TiRh$_{4}$Al$_{3}$ (P4/mmm)
functional: DFT-LDA
cell volume (Z = 1): 105.7 Å³

NaOH (C2/c)
functional: DFT (PBE)
cell volume (24 atoms): 282.0 Å³

YNi2Zn (Pmma)
functional: r2SCAN meta-GGA
cell volume: 127.1 Å³
number of atoms in the cell: 8

MgSnO$_{3}$ (R3c)
functional: r2SCAN meta-GGA
cell volume (hexagonal axes, Z = 6): 333.0 Å³